Within HSE03, a (110)-oriented CaZrIr2 surface [P4/mmm, tetragonal] (4.5 Å film) is found to have a calculated band gap of 0.00 eV.
Within r2SCAN meta-GGA, DyAl3 [P63/mmc, hexagonal] (remark: 4f levels left out) is found to have a calculated band gap of 0.00 eV.
Te2SO7 [Pmn21] was studied in HSE06 hybrid DFT, where its calculated band gap equals 4.96 eV.
Within HSE06 hybrid DFT, Ba4In2O [I41/amd] is found to have a calculated band gap of 0.00 eV.
Tl3CO3F [P63/m, hexagonal] was studied in SG4, where its calculated band gap equals 2.48 eV.
C9H6O4Zn [P21/c] was studied in HSE06 hybrid DFT, where its calculated band gap equals 3.99 eV.
Within OFR2, La4AgZn2Al [C2/m] is found to have a calculated band gap of 0.00 eV.
InC3Te [R-3m] was studied in HSE06 hybrid DFT, where its calculated band gap equals 0.08 eV.